DFT results

Crystal  Symmetry  System  Functional  Remark  Result  measured
monoclinic ZrWS5  P21/m  -  r2SCAN+rVV10  -  mass density 5.14 g/cm^3; decomposition energy ΔE_d (compound minus competing phases) 127 meV/atom; cohesive energy of the solid 5.34 eV/atom; electronic density of states at the Fermi level N(E_F) 0.11 per eV per atom  -
InO  I4/mmm  -  Boltzmann equation in the hybrid HSE06  -  HSE06 BTE fraction of phonon thermal conductivity arising from intermode tunneling at 300 K 1.00 %; max/min LTC anisotropy at 300 K (DFT-HSE06 + BTE) 1.18; smallest eigenvalue of κ_lat (HSE06, phonon BTE, T = 300 K) 20.25 W/(m·K); average phonon linewidth as a percentage of frequency at 300 K from a BTE calculation at the HSE06 level 2.10 %; Tr(κ_ph)/3 at 300 K at the HSE06 level 22.7 W/(m·K)  -
β-Y2NCl3  C2/m  I_Cl (site 2 of 3), on 1 of 18 sublattice sites  WC  doubtful: it includes the strain energy of another functional's geometry  substitution energy E_sub 1.30 eV  -
cubic CaTa2O6  -  negative charge carriers (e⁻)  HSE06 + SOC  -  thermopower S with 1e+18 carriers/cm³ at 300 K -498 μV/K; thermopower S with 1e+19 carriers/cm³ at 300 K -303 μV/K; thermopower S with 1e+20 carriers/cm³ at 300 K -138 μV/K; thermopower S with 1e+21 carriers/cm³ at 300 K -48 μV/K  -
beta-Mg2P2O7  -  Cu_Mg  r2SCAN with HSE06 band edges  -  number of unpaired electrons (q = 0) 1; number of unpaired electrons (q = -1) 0.00  -
LiHfPtIn  F-43m  -  HSE06  -  softest optical mode frequency at q = 0 (negative if unstable) 138.9 cm-1  -
Pd2IrTe4  C2/m  -  r2SCAN  -  ⟨V_Bader⟩(Pd) 18.3 Å3; ⟨V_Bader⟩(Ir) 19.8 Å3; ⟨V_Bader⟩(Te) 26.2 Å3  -
trigonal TlCeCoF6  P-31c  -  r2SCAN+U  -  energy above the ground-state hull 138 meV/atom; mass density 5.01 g/cm^3  -
tetragonal BaPt2Bi2  I4/mmm  -  r2SCAN+rVV10  -  calculated SOC-corrected band gap 0.00 eV  -
gamma-TeO2  P212121  -1.2% [100] uniaxial strain  AM05  -  calculated band gap 2.90 eV  unstrained TeO2 (amorphous): optical gap = 3.79 eV (UV optical absorption)
tetragonal HfNbO4  P-421m  neutral V_O (next to 2 Hf and 1 Nb), 24-atom simulation cell  r2SCAN+D3(BJ)  -  electronic density of states near the Fermi level (within about 0.4 eV) 0.392 states/eV per atom  -
TaNbW3  I4mm  -  PBEsol  -  softest optical mode frequency at q = 0 (negative if unstable) 99.66 cm-1; phonon-limited in-plane resistivity ρ_ab at 300 K 4.027 μΩ·cm; phonon resistivity ρ_ph parallel to c at T = 300 K 5.724 μΩ·cm; λ_ep 0.215; average distance an electron travels between collisions at 300 K 19.91 nm  -
monoclinic Mg10Mn3O16  C2/m  ion: Cu, by: interstitial, directions: 1  a search for hops corrected in HSE06 (with a learned potential, which alone relaxed some or all structures)  -  HSE06 diffusion barrier for interstitial copper along the most favourable path 2.43 eV  -
kesterite Cu2ZnSnSe4  -  -3% strain along the [100] axis, no transverse cell relaxation  PBEsol  -  strain-induced change in total energy 5.974 meV/atom; applied uniaxial stress (σ > 0 for tension) -2.710 GPa  -
trigonal AgWAsO6  P-31c  -  r2SCAN  -  in-plane (ab) hole effective mass 2.2 m_e; c-axis hole effective mass 1.3 m_e  -
hexagonal LaInS2  P63/mmc  -  r2SCAN  -  softest optical mode frequency at q = 0 (negative if unstable) 31.01 cm-1  -